First-principles data

* rhombohedral BiBa8As3I4 (R-3m): r²SCAN+rVV10 occupation n_5p per Ba atom 6.0, barium 5p band centre (filled states only, valence band top at zero) -13.16 eV, occupation n_6s per Bi atom 1.8, bismuth 6s band centre (filled states only, valence band top at zero) -8.86 eV, occupation n_6p per Bi atom 5.0, bismuth 6p band centre (filled states only, valence band top at zero) -0.34 eV
* Ba3SnO4 (Pnma): DFT-HSE06 computed E_g (direct) 3.70 eV, computed electronic band gap E_g with SOC included 3.55 eV
* triclinic C10H7Cl2NO (P-1): r²SCAN+rVV10 conduction-band effective mass 10.00 m_0
* monoclinic Ag2PtPd6 (C2/m): DFT-r2SCAN average QTAIM charge of Pd -0.01 e, average QTAIM charge of Pt -0.21 e, average QTAIM charge of Ag 0.13 e
* tetragonal Ru3SnTi2O12 (I4_1md): r²SCAN+U largest atomic magnetic moment 1.01 μ_B, saturation magnetisation μ_0M_s 0.00 T
* AgInTe2 (I-42d), Br substituting for Te, 1 in 16: r²SCAN+D4+SOC (remark: doubtful: it includes the strain energy of another functional's geometry) ΔE_sub 0.34 eV
* orthorhombic CoCd2O4 (Fddd): DFT-r2SCAN shear modulus 30 GPa, tensile modulus 83 GPa
* (110)-oriented half-Heusler RhHfAs surface (F-43m), t_film = 12.7 Å: DFT-r2SCAN surface energy σ 1.85 J/m2
* monoclinic SnGeP2O8 (C2/m), hole carriers: r²SCAN with spin–orbit coupling 900 K Seebeck coefficient when doped to 1e+18 carriers per cubic centimeter 809 uV/K, 900 K Seebeck coefficient when doped to 1e+19 carriers per cubic centimeter 610 uV/K, 900 K Seebeck coefficient when doped to 1e+20 carriers per cubic centimeter 412 uV/K, 900 K Seebeck coefficient when doped to 1e+21 carriers per cubic centimeter 214 uV/K
* rhombohedral Cu8Mg3Sr (R3m): DFT-r2SCAN shear modulus 33.8 GPa, tensile modulus 89.3 GPa, Poisson's ratio 0.32, density ρ 6.05 g/cm^3, bulk modulus (K) 83.4 GPa, A^U 0.20
* orthorhombic ZnRhZr (Cmcm): DFT-r2SCAN small-sphere absorption in water over the 400–700 nm range 14 μm²/μm³, small-sphere absorption in water over the 700–1350 nm range 6.2 μm²/μm³
* monoclinic Ir2Sr3As4 (C2/m): DFT-r2SCAN C11 64.8 GPa, C12 44.9 GPa, C13 32.2 GPa, C22 140 GPa, C23 12.7 GPa, C33 97.8 GPa
* monoclinic AuMn2I8 (C2/m): r²SCAN+U+rVV10 V_zz(Mn) 4.49 ×10²¹ V/m², η of the EFG at Mn 0.14, Mn NQCC (absolute value) 35.8 MHz, highest-frequency Mn NQR line 10.7 MHz
* Lu2Sc2Cu4O4Se3S (I4mm): DFT-PBEsol hole effective mass (harmonic mean over directions) 0.526 m_0
* tetragonal Al8Cr4Nd (I4/mmm): DFT-r2SCAN average Bader volume of Nd 20.1 Å^3, average Bader volume of Cr 16.6 Å^3, average Bader volume of Al 16.1 Å^3
* Pnma TlAgTe(100) on P63/mmc MoTe2(0001): r²SCAN+rVV10 with HSE06 band edges barrier height for holes going from TlAgTe to MoTe2 0.556 eV, barrier height for electrons going from MoTe2 to TlAgTe 0.227 eV